First-principles data

Calculations on amorphous HfAlZrOxNy (Hf:Al:Zr = 71:19:10, O:N = 74:26) with r2SCAN+rVV10 (remark: a learned potential made the glass) yield a mass per unit volume of 8.44 g/cm3.

Calculations on RaH2Br4 [Fdd2] with r2SCAN+rVV10 yield an average partial charge on radium by Bader partitioning of 1.63 e, an average partial charge on hydrogen by Bader partitioning of 0.26 e and an average partial charge on bromine by Bader partitioning of -0.54 e.